compound  space group  functional  result
ScRuAs  Ima2  r²SCAN  average QTAIM atomic volume of Sc 10.3 Å^3; average QTAIM atomic volume of Ru 18.6 Å^3; average QTAIM atomic volume of As 19.4 Å^3
CrCoSi  Pnma  r²SCAN  average QTAIM atomic volume of Cr 10.5 Å^3; average QTAIM atomic volume of Co 12.7 Å^3; average QTAIM atomic volume of Si 12.7 Å^3
gallium(III) selenide  C2/m  r²SCAN+rVV10  average QTAIM atomic volume of Ga 14.3 Å^3; average QTAIM atomic volume of Se 32.2 Å^3
Y3Mg3Zn8  Immm  r²SCAN  average QTAIM atomic volume of Y 17.2 Å^3; average QTAIM atomic volume of Mg 10.1 Å^3; average QTAIM atomic volume of Zn 23.2 Å^3
Ba2MgGa2  C2/m  r²SCAN  average QTAIM atomic volume of Ba 32.3 Å^3; average QTAIM atomic volume of Mg 12.6 Å^3; average QTAIM atomic volume of Ga 40.7 Å^3
Mg5Au4Zn2  C2/m  r²SCAN  average QTAIM atomic volume of Mg 6.2 Å^3; average QTAIM atomic volume of Au 31.2 Å^3; average QTAIM atomic volume of Zn 17.9 Å^3
K3Tl3MnBr8  R-3m  r²SCAN+U+rVV10  average QTAIM atomic volume of K 21.8 Å^3; average QTAIM atomic volume of Tl 33.2 Å^3; average QTAIM atomic volume of Mn 12.8 Å^3; average QTAIM atomic volume of Br 40.4 Å^3
Sr2ZnAl3  Pmm2  r²SCAN  average QTAIM atomic volume of Sr 20.4 Å^3; average QTAIM atomic volume of Zn 29.7 Å^3; average QTAIM atomic volume of Al 29.2 Å^3
Cs2CuI3  C2/c  r²SCAN+rVV10  average QTAIM atomic volume of Cs 40.2 Å^3; average QTAIM atomic volume of Cu 18.8 Å^3; average QTAIM atomic volume of I 52.4 Å^3
cobalt(III) sulfate  P-1  r²SCAN+U  average QTAIM atomic volume of Co 7.6 Å^3; average QTAIM atomic volume of S 3.4 Å^3; average QTAIM atomic volume of O 15.0 Å^3
C10H6Cl4O2P2  P2_1  r²SCAN+rVV10  average QTAIM atomic volume of C 11.3 Å^3; average QTAIM atomic volume of H 6.1 Å^3; average QTAIM atomic volume of P 5.2 Å^3; average QTAIM atomic volume of O 18.2 Å^3; average QTAIM atomic volume of Cl 31.4 Å^3
Cs3Rb2PuF9  P-3m1  r²SCAN+U  average QTAIM atomic volume of Cs 39.9 Å^3; average QTAIM atomic volume of Rb 24.8 Å^3; average QTAIM atomic volume of Pu 16.6 Å^3; average QTAIM atomic volume of F 19.0 Å^3
TlAsP2Se6  P21  r²SCAN+rVV10  average QTAIM atomic volume of Tl 29.7 Å^3; average QTAIM atomic volume of As 20.7 Å^3; average QTAIM atomic volume of P 15.0 Å^3; average QTAIM atomic volume of Se 31.1 Å^3
Sc3FeSi3  C2/m  r²SCAN  average QTAIM atomic volume of Sc 11.6 Å^3; average QTAIM atomic volume of Fe 15.4 Å^3; average QTAIM atomic volume of Si 22.7 Å^3
Sc2Ni6Al  P-3m1  r²SCAN  average QTAIM atomic volume of Sc 10.5 Å^3; average QTAIM atomic volume of Ni 15.2 Å^3; average QTAIM atomic volume of Al 6.8 Å^3
RbLi7Si2O8  C2/m  r²SCAN  average QTAIM atomic volume of Rb 22.2 Å^3; average QTAIM atomic volume of Li 3.1 Å^3; average QTAIM atomic volume of Si 2.8 Å^3; average QTAIM atomic volume of O 17.7 Å^3
C8H12Br4  P21/c  r²SCAN+rVV10  average QTAIM atomic volume of C 8.1 Å^3; average QTAIM atomic volume of H 6.3 Å^3; average QTAIM atomic volume of Br 35.3 Å^3
CrSn2F6  P-1  r²SCAN+U+rVV10  average QTAIM atomic volume of Cr 13.5 Å^3; average QTAIM atomic volume of Sn 20.2 Å^3; average QTAIM atomic volume of F 14.1 Å^3
C4H8ClLiO2  P2_12_12_1  r²SCAN+rVV10  average QTAIM atomic volume of Li 3.3 Å^3; average QTAIM atomic volume of H 6.4 Å^3; average QTAIM atomic volume of C 7.5 Å^3; average QTAIM atomic volume of O 13.7 Å^3; average QTAIM atomic volume of Cl 35.4 Å^3
CaPdGa11  C2/m  r²SCAN  average QTAIM atomic volume of Ca 15.3 Å^3; average QTAIM atomic volume of Pd 18.9 Å^3; average QTAIM atomic volume of Ga 18.6 Å^3
Y3Ga4Al4  Immm  r²SCAN  average QTAIM atomic volume of Y 16.7 Å^3; average QTAIM atomic volume of Ga 26.9 Å^3; average QTAIM atomic volume of Al 15.3 Å^3
Tl2YAcS4  P2/m  r²SCAN+rVV10  average QTAIM atomic volume of Tl 31.2 Å^3; average QTAIM atomic volume of Y 15.1 Å^3; average QTAIM atomic volume of Ac 24.2 Å^3; average QTAIM atomic volume of S 31.2 Å^3
YRhAs  P-62m  r²SCAN  average QTAIM atomic volume of Y 14.4 Å^3; average QTAIM atomic volume of Rh 19.7 Å^3; average QTAIM atomic volume of As 20.9 Å^3